DFT results

formula & symmetry & method & result \\
\hline
cubic Au$_{3}$PdN & Pm$\bar{3}$m & SevenNet-l3i5 (machine-learned potential) & frequency of the lowest Γ-point optical mode (negative values denote imaginary frequencies) 62.73 cm^-1 \\
monoclinic SnRhS$_{4}$ & C2/m & r2SCAN+rVV10 & plasma energy 2.08 eV; rms electron group velocity at E$_{F}$ 2.24 ×10⁵ m/s; ρλ 28.3 ×10⁻¹⁶ Ω m²; plasma frequency along the direction where it is lowest 1.40 eV; ω$_{p}$,max 2.93 eV; ρλ along the most favorable axis 15.4 ×10⁻¹⁶ Ω m² \\
Ti3Mn2Pt & P4/mmm & PBEsol + spin-orbit coupling & resistivity ρ at 300 K 23 μΩ·cm \\
trigonal Ga$_{2}$ZnLa$_{3}$ & P$\bar{3}$m1 & r2SCAN meta-GGA & shear modulus μ 26.0 GPa; Young's modulus E 66.9 GPa; Poisson's ratio 0.29; calculated density 6.41 g/cm3; bulk modulus of elasticity 52.7 GPa; universal anisotropy index (5G_V/G$_{R}$ + K$_{V}$/K$_{R}$ − 6) 0.74 \\